TlCoGaF6 (C2) by r2SCAN+U -> magnetic moment per atom 0.3 μB per atom
Cl3F (Cmc21), at 6 GPa by DFT (LDA) -> volume 17 A^3/atom
Mg3Ta2O8 (C2/c), (001)-oriented surface, Mg termination above O by DFT-r2SCAN -> γ_surf 0.9 J m-2
AlN/AlxGa1−xN (x = 0.625), pseudomorphic on AlN(0001) by HSE06 with spin–orbit coupling (remark: this method failed a lab check: barrier for holes) -> hole barrier from AlN into Al0.625Ga0.375N -0.300 eV
glassy indium-germanium-tellurium (10 at.% In, 34 at.% Ge and 56 at.% Te) by r2SCAN with HSE06's shift (remark: a learned potential made the glass) -> optical constant n at 1550 nm 4.448
AgTeO3 (P21/m) by DFT-r2SCAN -> bandgap pressure coefficient α_P 13.7 meV/GPa, theoretical slope of E_g versus the natural logarithm of volume -1.07 eV, theoretical a_V (lowest direct gap) -0.96 eV, bulk modulus (K) 77.9 GPa
cubic PbSe(110) on pyrochlore La2Zr2O7(110) by r2SCAN+rVV10 -> W_sep 0.45 J m-2, d_min (film–substrate) 2.29 Å, potential step due to the interface dipole 0.61 eV
HfZrTi2As2 (Cmmm) by DFT-HSE06 (remark: doubtful: it includes the strain energy of another functional's geometry) -> energy relative to the I4mm ordering 0.086 meV per atom
ScCoH3 (Cmcm) by DFT-PBEsol -> lattice parameter along the a axis 3.440 Å, lattice parameter b 10.31 Å, cell length c 4.223 Å, ρ_calc 4.743 g/cm^3, average distance from each atom to its closest neighbor 1.688 Å, min. internuclear distance 1.541 Å
cubic barium titanium oxide, wavelength: 248 by DFT-HSE06 -> index of refraction at λ = 248 nm (HSE06) 2.78, HSE06 birefringence at 248 nm 0.000
bilayer with PtSe2 on top of MoS2 by r2SCAN+rVV10 with HSE06 band edges (remark: this method failed a lab check: barrier for holes) -> hole barrier from MoS2 into PtSe2 -0.359 eV
Pt2SSe2Te (Cm), I substituting for S (site 1 of 2), 1 in 6 by DFT-r2SCAN (remark: doubtful: it includes the strain energy of another functional's geometry) -> substitution energy E_sub 0.7 eV